DFT (r2SCAN) predicts that Ca2VN3 in Cmc21 has a ratio of bulk modulus to shear modulus of 2.45, a longitudinal wave velocity of 7.28 km/s, a sound velocity vT (shear mode) of 3.74 km/s, a mean acoustic wave velocity of 4.19 km/s, a Debye characteristic temperature of 505 K and a minimum lattice thermal conductivity of 1.3 W/m-K.